| crystal | space group | case | functional | result |
|---|---|---|---|---|
| monoclinic SbSnTe₃ | P2₁/m | 119Sn Mössbauer effect | r2SCAN+rVV10 | isomer shift against CaSnO3 or SnO2 (Sn) 2.74 mm/s; quadrupole splitting (Sn) 0.03 mm/s |
| LaNiRhGaSn | P4/nmm | 119Sn Mössbauer spectrum | r2SCAN | isomer shift against CaSnO3 or SnO2 (Sn) 1.72 mm/s; quadrupole splitting (Sn) 0.36 mm/s; field gradient Vzz (Sn) -4.30 ×10²¹ V/m²; field gradient's asymmetry (Sn) 0.00 |
| rhombohedral Pt₇Sn₂Sr₃ | R3̄m | 119Sn Mössbauer effect | r2SCAN | isomer shift against CaSnO3 or SnO2 (Sn) 1.59 mm/s; quadrupole splitting (Sn) 0.98 mm/s; field gradient Vzz (Sn) -11.8 ×10²¹ V/m²; field gradient's asymmetry (Sn) 0.00 |
| cubic InPtSn | F4̄3m | 119Sn Mössbauer effect | r2SCAN | isomer shift against CaSnO3 or SnO2 (Sn) 1.94 mm/s; quadrupole splitting (Sn) 0.00 mm/s |
| triclinic C₆H₉Cl₃N₂O₅Sn | P1̄ | 119Sn Mössbauer effect | r2SCAN+rVV10 | isomer shift against CaSnO3 or SnO2 (Sn) 0.43 mm/s; quadrupole splitting (Sn) 0.18 mm/s; field gradient Vzz (Sn) -2.09 ×10²¹ V/m²; field gradient's asymmetry (Sn) 0.34 |
| monoclinic Pd₈SeSn₂ | C2/m | 119Sn Mössbauer effect | r2SCAN | isomer shift against CaSnO3 or SnO2 (Sn) 1.48 mm/s; quadrupole splitting (Sn) 0.55 mm/s; field gradient Vzz (Sn) -6.15 ×10²¹ V/m²; field gradient's asymmetry (Sn) 0.69 |
| orthorhombic Se₄SnY₆ | Cmcm | 119Sn Mössbauer effect | r2SCAN+rVV10 | isomer shift against CaSnO3 or SnO2 (Sn) 1.77 mm/s; quadrupole splitting (Sn) 0.92 mm/s; field gradient Vzz (Sn) -10.6 ×10²¹ V/m²; field gradient's asymmetry (Sn) 0.55 |
| rhombohedral AsPSnZn | R3m | 119Sn Mössbauer effect | r2SCAN | isomer shift against CaSnO3 or SnO2 (Sn) 1.79 mm/s; quadrupole splitting (Sn) 0.89 mm/s; field gradient Vzz (Sn) -10.7 ×10²¹ V/m²; field gradient's asymmetry (Sn) 0.00 |
| monoclinic BaCu₂Sn₂ | C2/m | 119Sn Mössbauer effect | r2SCAN | isomer shift against CaSnO3 or SnO2 (Sn) 2.03 mm/s; quadrupole splitting (Sn) 1.96 mm/s; field gradient Vzz (Sn) -21.9 ×10²¹ V/m²; field gradient's asymmetry (Sn) 0.71 |
| monoclinic F₇NbSn | P2₁/m | 119Sn Mössbauer effect | r2SCAN+rVV10 | isomer shift against CaSnO3 or SnO2 (Sn) 4.38 mm/s; quadrupole splitting (Sn) 0.81 mm/s; field gradient Vzz (Sn) -9.40 ×10²¹ V/m²; field gradient's asymmetry (Sn) 0.45 |
| hexagonal N₂PSnTi₄ | P6̄m2 | 119Sn Mössbauer effect | r2SCAN | isomer shift against CaSnO3 or SnO2 (Sn) 2.00 mm/s; quadrupole splitting (Sn) 2.24 mm/s; field gradient Vzz (Sn) -27.0 ×10²¹ V/m²; field gradient's asymmetry (Sn) 0.00 |
| hexagonal Au₂LaSn | P6₃/mmc | 119Sn Mössbauer effect | r2SCAN | isomer shift against CaSnO3 or SnO2 (Sn) 1.90 mm/s; quadrupole splitting (Sn) 0.74 mm/s; field gradient Vzz (Sn) -8.95 ×10²¹ V/m²; field gradient's asymmetry (Sn) 0.00 |
| hexagonal IrLa₃PtRhSn₃ | P6̄ | 119Sn Mössbauer effect | r2SCAN | isomer shift against CaSnO3 or SnO2 (Sn) 1.80 mm/s; quadrupole splitting (Sn) 0.96 mm/s; field gradient Vzz (Sn) -10.4 ×10²¹ V/m²; field gradient's asymmetry (Sn) 0.81 |